First-principles data

Crystal; Space group; Theory; Result
Y4InS2; Cmcm; r2SCAN+rVV10; "elastic stiffness C44 30.1 GPa; elastic stiffness C55 47.0 GPa; elastic stiffness C66 72.5 GPa"
Sc5RhGa4; P4/mmm; DFT-r2SCAN; "elastic stiffness C11 114 GPa; elastic stiffness C12 87.8 GPa; elastic stiffness C13 81.0 GPa; elastic stiffness C33 109 GPa; elastic stiffness C44 67.5 GPa; elastic stiffness C66 70.7 GPa"
Ag6ZnGa8; R-3; DFT-r2SCAN; "elastic stiffness C11 94.4 GPa; elastic stiffness C12 74.4 GPa; elastic stiffness C13 58.3 GPa; elastic stiffness C33 90.1 GPa; elastic stiffness C44 20.2 GPa; elastic stiffness C14 2.0 GPa"
CaLaCo4As4; P4/mmm; DFT-r2SCAN; "elastic stiffness C11 206 GPa; elastic stiffness C12 37.1 GPa; elastic stiffness C13 76.0 GPa; elastic stiffness C33 98.6 GPa; elastic stiffness C44 64.4 GPa; elastic stiffness C66 60.8 GPa"
Ga2TiO5; C2/c; DFT-r2SCAN; elastic stiffness C46 16.8 GPa
Fe2OF3; Amm2; r2SCAN+U; "elastic stiffness C11 226 GPa; elastic stiffness C12 112 GPa; elastic stiffness C13 95.2 GPa; elastic stiffness C22 220 GPa; elastic stiffness C23 44.7 GPa; elastic stiffness C33 261 GPa"
C24H26Br2Si2; P-1; r2SCAN+rVV10; "elastic stiffness C45 0.7 GPa; elastic stiffness C46 0.0 GPa; elastic stiffness C56 -0.4 GPa"
Ba3Lu4O9; R32; DFT-r2SCAN; "elastic stiffness C11 210 GPa; elastic stiffness C12 85.5 GPa; elastic stiffness C13 58.5 GPa; elastic stiffness C33 235 GPa; elastic stiffness C44 45.3 GPa; elastic stiffness C14 -6.5 GPa"
La6Ir2PtAu3; C2/m; DFT-r2SCAN; "elastic stiffness C11 102 GPa; elastic stiffness C12 48.2 GPa; elastic stiffness C13 52.5 GPa; elastic stiffness C22 102 GPa; elastic stiffness C23 52.6 GPa; elastic stiffness C33 86.9 GPa"
ScPt; Pnma; DFT-r2SCAN; "elastic stiffness C11 134 GPa; elastic stiffness C12 111 GPa; elastic stiffness C13 104 GPa; elastic stiffness C22 209 GPa; elastic stiffness C23 131 GPa; elastic stiffness C33 185 GPa"
Sc8CoCu2; C2/m; DFT-r2SCAN; "elastic stiffness C11 111 GPa; elastic stiffness C12 44.5 GPa; elastic stiffness C13 51.7 GPa; elastic stiffness C22 129 GPa; elastic stiffness C23 46.5 GPa; elastic stiffness C33 119 GPa"
Ba2Zr3O8; C2/m; DFT-r2SCAN; elastic stiffness C46 -1.6 GPa